## CsCl-type MgY
LDA results
cell volume V: 50.94 Å³
number of formula units Z: 1
volume per atom: 25.47 Å³

## cubic PbHfO3 (Pm-3m)
PBEsol results
volume of the unit cell: 70.17 Å³
number of atoms in the cell: 5

## AgCdAlS3 (Cm)
HSE06 results
unit cell volume (Z = 2): 273.3 Å³

## trigonal francium rubidium hydride (FrRb2H3) (P-3m1, trigonal)
r2SCAN results
unit cell volume: 176.6 Å³
number of atoms in the cell: 6